Calculated properties

crystal & space group & functional & result \\
\hline
tetragonal CuIr5 & P4/mmm & DFT-LDA & unit-cell volume 80.24 Å³; number of atoms in the cell 6; volume per atom 13.37 Å³ \\
monoclinic Al5Cu2Ag2Rh & Cm & SevenNet-l3i5 (machine-learned potential) & unit-cell volume (Z = 2) 317.9 Å³ \\